{"formula": "monoclinic Sn₂PO₄F", "sg": "No. 14", "xc": "the learned potential PET-MAD, at its own relaxed structure and not DFT's", "volume after relaxation with a machine learning potential [A^3/atom]": 19.32, "ML-potential energy of formation for structures optimised with the same potential [eV per atom]": -2.019, "ΔE_MLIP vs. competing phases (all phases MLIP-relaxed) [meV/atom]": 53}
{"formula": "monoclinic strontium aluminum germanide (SrAl₃Ge₂)", "sg": "No. 12", "xc": "the learned potential PET-MAD, at its own relaxed structure and not DFT's", "volume after relaxation with a machine learning potential [A^3/atom]": 22.26, "ML-potential energy of formation for structures optimised with the same potential [eV per atom]": -0.379, "ΔE_MLIP vs. competing phases (all phases MLIP-relaxed) [meV/atom]": 40}
{"formula": "Sr7Sn2O9", "sg": "P-3", "xc": "the learned potential PET-MAD, at its own relaxed structure and not DFT's", "volume after relaxation with a machine learning potential [A^3/atom]": 17.69, "ML-potential energy of formation for structures optimised with the same potential [eV per atom]": -2.581, "ΔE_MLIP vs. competing phases (all phases MLIP-relaxed) [meV/atom]": 114}